compound  symmetry  functional  L*  CIE a*  b*  chroma C*
Al3Zn3Ba  P21/m, No. 11  r²SCAN  85  0.00  -1  1
IrCa2N2  I4/mmm, No. 139  r²SCAN  71  -3  -3  4
YNi3Ga4  P4/mmm  r²SCAN  80  1  6  6
Fe3AuAl4  P4/mmm  r²SCAN  75  0.00  5  5
Ag2Mg4La  Cmmm, No. 65  r²SCAN  85  6  4  7
ZnY4N2S  P-6m2, No. 187  r²SCAN  60  0.00  3  3
Ir2Hf2Y  I4/mmm, No. 139  r²SCAN  73  2  7  7
IrAg3Br8  R-3m, No. 166  r²SCAN+rVV10  40  -2  -3  4
Ti4ZnSiN2  P-6m2  r²SCAN  77  0.00  2  2
EuCsS2  P63/mmc, No. 194  r²SCAN+rVV10  44  0.00  -5  5
La3Ag2Zn7  R-3m  r²SCAN  83  -3  1  3
Sr2Pt7AlAs3  I-4m2  r²SCAN  77  0.00  6  6